DFT results

r2SCAN+rVV10 shifted to the HSE06 gap run on C7H7IN2O3 (space group P-1) finished: theoretical absorption onset energy minus bandgap = 0.04 eV, direct-transition absorption onset at α = 10 × 10⁴ cm⁻¹ = 2.56 eV, linear absorption coefficient (direct transitions, 589 nm) = 0.00 per μm, theoretical maximum power conversion efficiency of a 0.5 μm thick solar cell from direct absorption = 14.3 %